Computed values

| compound | space group | case | functional | remark | result |
|---|---|---|---|---|---|
| Cd3Fe4Ga4MnS16 | P1 | - | r2SCAN | - | bulk modulus 39 GPa |
| CInTiV | P-3m1 | - | LDA | - | calculated band gap 0.0 eV |
| CaIn2P2 | R-3m | - | HSE06 | - | calculated least direct gap 1.26 eV; calculated band gap with spin-orbit coupling 1.13 eV |
| Cmcm InVO4(001) on F-43m InP(110) | - | - | r2SCAN+rVV10 with HSE06 band edges | - | valence offset (film less substrate) -2.09 eV; conduction offset (film less substrate) 1.18 eV |
| monoclinic HfO2 | P21/c | C on O's site | HSE06 | the host may rearrange around C_O(+6); C_O(+6) may not be converged | net spin moment (charge +6) 0 μB |
| GeLa2P3Pt4 | P-4m2 | - | r2SCAN | - | unscreened plasma energy of free electrons 4.00 eV; least unscreened plasma energy over polarisations 2.99 eV; lowest plasmon 15.35 eV; sunlight absorbed by an opaque piece 49 %; daylight through a 10 nm film 30 %; width of hyperbolic range 0.00 eV |
| zinc molybdenum oxide | I4_1/a | - | PBEsol | - | lowest optical phonon at the zone centre (negative if imaginary) -75.41 cm⁻¹ |
| N8Si5Sr2 | Pmn2_1 | - | revPBE | - | lattice constant a 5.780 Å; lattice constant b 6.913 Å; lattice constant c 9.453 Å |
| InMnI3 | C2/m | - | r2SCAN+rVV10 | - | volume 39 Å³ per atom |
| AsAu2S4Sb | P1 | - | PBEsol | doubtful | static permittivity 20 |
| P3SbSr6 | P2_1/m | - | HSE06 + spin-orbit coupling | - | undoped conductivity over relaxation time (900 K) 0.0027 ×10¹⁸ per Ω m s |
| PtS6V2 | C2/m | - | r2SCAN+rVV10 | - | net moment 0.0 μB per atom |